## NaBC₅ (space group P6̄m2)
DD-RSH-CAM results
computed excess of the least direct gap over the band gap by DD-RSH-CAM: 0.26 eV

## o'-P2O5 (space group Pnma)
DD-RSH-CAM results
computed excess of the least direct gap over the band gap by DD-RSH-CAM: 0.00 eV

## Na₂HgSiTe₄ (space group I4̄)
DD-RSH-CAM with spin-orbit coupling results
computed excess of the least direct gap over the band gap by DD-RSH-CAM: 0.00 eV

## La₂(HPO₃)₃ (space group Pnma)
DD-RSH-CAM with spin-orbit coupling results
computed excess of the least direct gap over the band gap by DD-RSH-CAM: 0.00 eV

## InS (indium monosulfide) (space group Pbca)
DD-RSH-CAM with spin-orbit coupling results
computed excess of the least direct gap over the band gap by DD-RSH-CAM: 0.14 eV

## ZnBeS2 (space group P-4m2)
DD-RSH-CAM with spin-orbit coupling results
computed excess of the least direct gap over the band gap by DD-RSH-CAM: 0.05 eV

## CdInPS (space group R3m)
DD-RSH-CAM with spin-orbit coupling results
computed excess of the least direct gap over the band gap by DD-RSH-CAM: 0.00 eV

## Ca₃Tm₂Ge₃O₁₂ garnet
DD-RSH-CAM results
remark: 4f levels left out
computed excess of the least direct gap over the band gap by DD-RSH-CAM: 0.00 eV